Calculated properties

[r²SCAN] SnSiO4 [I41/amd]: unit cell volume = 253.7 Å³, number of formula units Z = 4, volume per atom = 10.57 Å³
[PBE+U] Tl2VO3 [Pnma]: unit cell volume (Z = 4) = 501.1 Å³, volume per atom = 20.88 Å³
[PBEsol] CoNiSi4 [Pmmn]: unit cell volume = 151.8 Å³, number of atoms in the cell = 12
[r²SCAN+U+rVV10] Ag3NiCl8 [C2/m]: unit cell volume (24 atoms) = 546.5 Å³, volume per atom = 22.77 Å³
[r²SCAN] CsLaMgTe3 [Cmcm]: unit cell volume = 991.9 Å³, number of formula units Z = 4
[r²SCAN] Ag5Sn2 [P-1]: unit cell volume (Z = 1) = 136.0 Å³
[r²SCAN] Ca4Ce3NpN8 [R-3m]: unit cell volume (hexagonal axes) = 748.8 Å³, number of atoms in the cell = 48, volume per atom = 15.60 Å³
[PET-MAD-S 1.6 (machine-learned potential)] TiTa2Si6 [C222]: unit cell volume (Z = 2) = 253.8 Å³
[LDA] Al4NAs2Sb [I-4]: unit cell volume = 313.9 Å³, number of formula units Z = 2
[r²SCAN] Na2TlNbO4 [I-42m]: unit cell volume = 264.1 Å³, number of atoms in the cell = 16
[LDA] 2H β-gallium selenide: unit cell volume = 188.6 Å³, number of formula units Z = 4
[r²SCAN] Ni6Pt24TlPb [P4/mmm]: unit cell volume = 482.2 Å³, number of atoms in the cell = 32
[revPBE0] Cd2Hg2ZnTe5 [Cm]: unit cell volume = 692.9 Å³, number of formula units Z = 2, volume per atom = 34.64 Å³
[PBE] InAlSe3 [R3c]: unit cell volume (hexagonal axes, 30 atoms) = 706.6 Å³
[vdW-DF3-opt1] Ca2O5I [C2]: unit cell volume (16 atoms) = 251.6 Å³
[BLYP] LuCoC2 [Amm2]: unit cell volume (Z = 2) = 95.76 Å³
[r²SCAN] La2SeF4 [P4_2/mnm]: unit cell volume (Z = 2) = 233.2 Å³
[PBEsol] SrNb2Au2 [I4/mmm]: unit cell volume = 214.6 Å³, number of atoms in the cell = 10
[LDA] body-centered cubic niobium: unit cell volume (2 atoms) = 34.24 Å³, volume per atom = 17.12 Å³
[PBEsol] TlSiP [R3m]: unit cell volume (hexagonal axes) = 438.2 Å³, number of atoms in the cell = 18
[PET-OMat-S (machine-learned potential)] NiAu7 [Fm-3m]: unit cell volume (32 atoms) = 547.0 Å³
[HISS] InGaPSb [R3m]: unit cell volume (hexagonal axes) = 643.4 Å³, number of formula units Z = 6, volume per atom = 26.81 Å³
[r²SCAN+rVV10] Nb4S9 [R3m]: unit cell volume (hexagonal axes) = 884.5 Å³, number of formula units Z = 3, volume per atom = 22.68 Å³
[r²SCAN] Pd6Ag2B [P-3m1]: unit cell volume (Z = 1) = 132.7 Å³
[PBE] LiCo6P4 [P-6m2]: unit cell volume (11 atoms) = 123.1 Å³
[r²SCAN] FeRhGe [F-43m]: unit cell volume = 190.4 Å³, number of formula units Z = 4
[PBE] CaScGa [I4/mmm]: unit cell volume (12 atoms) = 316.3 Å³
[MS2] SmPt4Al6 [P-6m2]: unit cell volume = 182.1 Å³, number of formula units Z = 1
[r²SCAN] Ba2SiTe4 [P21/m]: unit cell volume = 531.0 Å³, number of formula units Z = 2
[SCAN+rVV10] Ga3B3As4Sb2 [P3m1]: unit cell volume = 234.6 Å³, number of formula units Z = 1
[rev-vdW-DF2] lithium hexachloroiridate(IV) (Li2IrCl6) [R-3]: unit cell volume (hexagonal axes) = 551.9 Å³, number of atoms in the cell = 27
[Stillinger-Weber (force field)] Cd2HgSeTe2 [Imm2]: unit cell volume (Z = 2) = 382.0 Å³